Calculated properties

Q: What does r²SCAN give for CsRb2Na3Bi2 (space group R-3m)?
A: The cell volume (hexagonal axes) is 1093 Å³, the number of formula units Z is 3 and the volume per atom is 45.55 Å³.

Task: estimate the r²SCAN result for BiScS3 (space group P21/m) (remark: doubtful: two programs disagree under PBEsol).
Answer: cell volume (Z = 2) 258.4 Å³ and volume per atom 25.84 Å³